Simulation summary

At the RPA@r2SCAN level, In2PTe [P4/mmm, tetragonal] (remark: doubtful: the cell and its end members may not have kept one structure) shows a mixing enthalpy with respect to Fm-3m InTe and Fm-3m InP of 108.7 meV/atom.